compound & space group & theory & calculated excess of the optical onset over the energy gap [eV] & photon energy hν at the 10 per micron onset of direct absorption [eV] & α$_{direct}$ at λ = 589 nm [per μm] & ideal solar conversion efficiency of a 0.5 micron thick PV cell without phonon-assisted absorption [%] \\
\hline
monoclinic NbV$_{2}$Se$_{4}$ & C2/m & r2SCAN shifted to the HSE06 gap & 0.06 & 0.98 & 44 & 23.5 \\
monoclinic ordered In$_{0.5}$Al$_{0.5}$S & C2/m & r2SCAN+rVV10 shifted to the HSE06 gap & 0.52 & 1.99 & 11 & 18.0 \\
orthorhombic SrTe$_{2}$ & Pnma & r2SCAN+rVV10 shifted to the HSE06 gap & 0.12 & 1.31 & 60 & 27.4 \\
AuCrGeS3 & Cmcm & r2SCAN shifted to the HSE06 gap & 0.58 & 1.56 & 17 & 15.1 \\
trigonal CaAg$_{2}$Se$_{2}$ & P$\bar{3}$m1 & r2SCAN shifted to the HSE06 gap & 0.07 & 2.93 & 5.9 & 29.3 \\
AgInSnSe4 & Imma & r2SCAN+rVV10 shifted to the HSE06 gap & 0.27 & 2.00 & 12 & 16.5 \\
monoclinic CuGaSeS & Cc & r2SCAN shifted to the HSE06 gap & 0.13 & 2.89 & 3.7 & 24.8 \\
rhombohedral Li$_{2}$SrPuO$_{6}$ & R$\bar{3}$ & r2SCAN shifted to the HSE06 gap & 0.02 & 3.69 & 0.00 & 10.6 \\
rhombohedral Rb$_{3}$VTe$_{3}$Se & R3m & r2SCAN+rVV10 shifted to the HSE06 gap & 0.02 & 1.91 & 18 & 30.8 \\
monoclinic K$_{3}$Th$_{2}$NpN$_{6}$ & C2/m & r2SCAN shifted to the HSE06 gap with spin–orbit coupling & 0.05 & 2.91 & 3.0 & 21.0 \\
orthorhombic Rb$_{2}$SnI$_{3}$Br & Immm & r2SCAN+rVV10 shifted to the HSE06 gap & 0.00 & 1.88 & 11 & 33.2 \\
Np3S5 & Pnma & r2SCAN shifted to the HSE06 gap & 0.02 & 1.55 & 16 & 32.0 \\